Calculated properties

crystal & symmetry & functional & result \\
\hline
Rb2BiPaO6 & Fm-3m & r²SCAN & position of the highest-frequency peak in the oxygen NQR spectrum 1.88 MHz \\
CaCu3Cr2Sb2O12 & Pn-3, cubic & r2SCAN+U & position of the highest-frequency peak in the antimony NQR spectrum 6.19 MHz; main component V_zz of the EFG tensor at O -8.43 ×10²¹ V/m²; O quadrupolar asymmetry parameter η_Q 0.89; abs(C_Q) for O 5.22 MHz; position of the highest-frequency peak in the oxygen NQR spectrum 1.41 MHz \\
LiPbMnCl6 & P-31c, trigonal & r2SCAN+U & position of the highest-frequency peak in the manganese NQR spectrum 0.259 MHz; main component V_zz of the EFG tensor at Cl 13.4 ×10²¹ V/m²; Cl quadrupolar asymmetry parameter η_Q 0.56; abs(C_Q) for Cl 26.4 MHz; position of the highest-frequency peak in the chlorine NQR spectrum 13.9 MHz \\
CaLa2Al & P4/mmm, tetragonal & r²SCAN & position of the highest-frequency peak in the aluminum NQR spectrum 2.04 MHz \\
RbTe2O6 & Fd-3m, cubic & r²SCAN & position of the highest-frequency peak in the oxygen NQR spectrum 2.81 MHz \\